Calculated properties

With r2SCAN+rVV10, we obtain for CsSr2YBr8 (P2/m, monoclinic) a unit cell volume of 458.8 Å³ and a number of formula units Z of 1. With LDA, we obtain for PbSb2Te4 (R-3m, rhombohedral) a cell volume V (hexagonal axes, Z = 3) of 663.1 Å³. With r2SCAN, we obtain for Tl4Al3Ge3O12Cl (P21, monoclinic) a volume of the unit cell of 842.7 Å³ and a number of atoms in the cell of 46. With r2SCAN+SOC, we obtain for Y4GeBiTe2 (P2/m, monoclinic) a volume of the unit cell of 233.1 Å³, a number of formula units Z of 1 and a volume per atom of 29.13 Å³. With r2SCAN, we obtain for ordered In0.2Ga0.4Al0.4As (Imm2, orthorhombic) a unit-cell volume of 477.4 Å³ and a number of atoms in the cell of 20. Calculations on CsYCdTe2Se (Cmcm) with PET-OMat-S+D3(BJ) (machine-learned potential) yield a conventional cell volume (24 atoms) of 817.8 Å³. Calculations on Cu3PtO6 (P1, triclinic) with r2SCAN+U yield a unit-cell volume (Z = 1) of 101.5 Å³ and a volume per atom of 10.15 Å³. Calculations on NbHf2Te3SSe2 (Cm) with optPBE-vdW yield a unit-cell volume of 495.9 Å³ and a number of atoms in the cell of 18. Calculations on PbCuAgGeS3Se (P1, triclinic) with HSE06 yield a cell volume V of 186.9 Å³ and a number of formula units Z of 1. With r2SCAN, we obtain for SnGe3Se4 (Pmmm) a conventional cell volume (8 atoms) of 187.7 Å³ and a volume per atom of 23.46 Å³. Calculations on lanthanum hafnate pyrochlore with revPBE+D3 yield a cell volume V of 1253 Å³, a number of atoms in the cell of 88 and a volume per atom of 14.24 Å³. Calculations on Mg2HfTiN4 (P2/m) with HSE06 yield a unit cell volume of 83.17 Å³ and a number of atoms in the cell of 8. Calculations on ordered Mg4.5Zn0.5In (P4/mmm, tetragonal) with r2SCAN yield a unit cell volume of 256.6 Å³ and a number of atoms in the cell of 12. With r2SCAN-L, we obtain for ceria (CeO2) (Fm-3m) a unit cell volume of 161.6 Å³ and a number of atoms in the cell of 12. With mBEEF, we obtain for Ca4La4IrRu (I4/mmm) a cell volume of 729.2 Å³ and a number of atoms in the cell of 20. Calculations on BaMgAsF (R-3m, rhombohedral) with r2SCAN+rVV10 yield a unit cell volume (hexagonal axes, 24 atoms) of 575.5 Å³ and a volume per atom of 23.98 Å³.